Calculated properties

Compound; Symmetry; System; Theory; Remark; Result
BiCrSe3; P21/m, #11; at a temperature of 600 K; r²SCAN+rVV10; -; "κL,a 2.6 W m⁻¹ K⁻¹; κL along b 3.5 W m⁻¹ K⁻¹; phonon thermal conductivity parallel to c 0.52 W m⁻¹ K⁻¹"
ZnAlSn2As4; I-42m, #121; -; r²SCAN+rVV10; -; "hyperbolic spectral bandwidth Δ(ħω) 0.00 eV; interband ε2 averaged over 800–2500 nm 5.7"
AgGeBO4; I-4; -; r²SCAN; -; "nearest-neighbour bond length d(B–O) 1.48 angstrom; nearest-neighbour bond length d(Ge–O) 1.75 angstrom; nearest-neighbour bond length d(Ag–O) 2.34 angstrom"
FeSnF6; P-1, #2; -; r²SCAN+U; -; "F 2p PDOS per atom integrated over occupied states 5.6; DOS-weighted average of E − E_VBM over occupied F 2p states -5.31 eV"
AgCuSe4; P2/c, #13; -; r²SCAN; -; "reflectance at 450 nm 39 %; reflectance at 550 nm 38 %; reflectance at 633 nm 33 %; reflectance at 650 nm 33 %"
MoAlB MAB phase; Cmcm; Mo 3d core level, reference: molybdenum, in space group 229; r²SCAN; -; "binding energy with respect to EF 227.84 eV; XPS chemical shift -0.06 eV; core-level shift excluding final-state screening -0.04 eV; core-hole screening contribution to the binding energy shift -0.02 eV"
ZrSi3C4; P-4m2, #115; -; GGA-PBEsol; without LO-TO splitting; maximum zone-center phonon frequency (no LO-TO splitting) 831 cm-1
MnGeTeO6; P42nm, #102; -; r²SCAN+U+rVV10; -; "site magnetic moment (max.) 4.09 μB; saturation magnetization 0.00 T; spin polarization ratio at the Fermi energy (absolute value) 0.00 %; energy by which FM order is favored over the best competing order -6 meV per magnetic atom"